{"compound": "MnCrF5", "space_group": "C2/c", "method": "Boltzmann equation in r²SCAN+U", "share of the lattice thermal conductivity that is tunnelling between modes at 300 K by the Boltzmann equation in r2SCAN+U [%]": 32.15, "mean width of the phonons, as a share of their frequency, at 300 K by the Boltzmann equation in r2SCAN+U [%]": 7.73}